DFT results

Ti4Ta4W3 (C2/m)
functional: EAM (force field)
cell volume V: 381.2 Å³
number of formula units Z: 2

CoRuGeSi (Pmn2₁)
functional: PBEsol
unit cell volume (Z = 2): 104.5 Å³
volume per atom: 13.06 Å³

VO(OH) (Pna21)
functional: r2SCAN
unit cell volume (Z = 4): 131.5 Å³
volume per atom: 8.220 Å³

Nb₄Co₆SiGe (P-6m2)
functional: PET-OMat-S (machine-learned potential)
volume of the conventional unit cell: 313.5 Å³
number of formula units Z: 2

GeAsSe (Pnna)
functional: r²SCAN+D3(BJ)
volume of the unit cell: 616.3 Å³
number of atoms in the cell: 24

Tl₂SiF₆ (Fm-3m)
functional: r²SCAN+rVV10
conventional cell volume (36 atoms): 578.9 Å³

VOF (P2₁)
functional: PBE+U
conventional cell volume: 209.3 Å³
number of atoms in the cell: 18

NiPd2Ge4 (R-3m)
functional: r2SCAN
cell volume (hexagonal axes): 344.4 Å³
number of formula units Z: 3

NiO₂ (R-3m)
functional: optPBE-vdW
unit cell volume (hexagonal axes, 9 atoms): 93.35 Å³

face-centered cubic Sn
functional: MACE-MPA-0 (machine-learned potential)
conventional cell volume (4 atoms): 109.9 Å³

CaNi4Ga (Cmmm)
functional: r2SCAN
unit cell volume: 166.6 Å³
number of atoms in the cell: 12

Mg₃AgZn (Cmcm)
functional: r2SCAN
unit-cell volume: 373.4 Å³
number of formula units Z: 4

Rh3In7 (Im-3m)
functional: r2SCAN
cell volume V: 834.8 Å³
number of atoms in the cell: 40

Sr₂Ni₂In₃Sn₃ (C2)
functional: r²SCAN+rVV10
cell volume V: 480.5 Å³
number of formula units Z: 2
volume per atom: 24.02 Å³

MoReBC (P3m1)
functional: r2SCAN
conventional cell volume (4 atoms): 42.00 Å³

SrIn2Ta2O7 (I4/mmm)
functional: r²SCAN+rVV10
cell volume V (Z = 2): 359.3 Å³

Sn3Ge4Si3 (Imm2)
functional: PBEsol
unit cell volume: 504.4 Å³
number of formula units Z: 2

Al₃Sb₂As (P3m1)
functional: PBE
conventional cell volume (6 atoms): 167.8 Å³

InSb₄S₇ (P-3m1)
functional: optPBE-vdW
unit cell volume (Z = 1): 302.3 Å³

alpha-Zr (P6₃/mmc)
functional: PBE
cell volume V: 47.12 Å³
number of atoms in the cell: 2
volume per atom: 23.56 Å³

CdEr₃N (Pm-3m)
functional: HSE06
remark: doubtful
cell volume: 109.1 Å³
number of atoms in the cell: 5

HfLi (P-6m2)
functional: PET-OMat-S (machine-learned potential)
cell volume (2 atoms): 41.57 Å³

Pm₂GeBr₂ (R-3m)
functional: vdW-DF3-opt2
unit cell volume (hexagonal axes): 452.7 Å³
number of atoms in the cell: 15

Ga₅AlSb₄As₂ (P3m1)
functional: PBEsol
cell volume V (12 atoms): 324.3 Å³
volume per atom: 27.03 Å³

AgAu2In2 (P-3m1)
functional: r2SCAN
unit-cell volume: 106.1 Å³
number of formula units Z: 1

cubic InP (F-43m)
functional: PBEsol
unit cell volume (8 atoms): 202.7 Å³

FeMo (Pm-3m)
functional: PBE
cell volume: 27.35 Å³
number of atoms in the cell: 2
volume per atom: 13.67 Å³

HoAu₃ (Pmmn)
functional: r2SCAN
conventional cell volume (Z = 2): 155.7 Å³

PtNi2CuRu4 (P4mm)
functional: SevenNet-l3i5 (machine-learned potential)
unit cell volume (Z = 1): 105.5 Å³

AgNi₂IO₆ (R3)
functional: PET-OMat-S (machine-learned potential)
remark: not the ground state
cell volume V (hexagonal axes, 30 atoms): 358.9 Å³
volume per atom: 11.96 Å³

WPtPd (Imm2)
functional: PBEsol
conventional cell volume (6 atoms): 88.66 Å³
volume per atom: 14.78 Å³

Rb₂PaTaSe₆ (P-6m2)
functional: r2SCAN
unit cell volume: 630.2 Å³
number of atoms in the cell: 20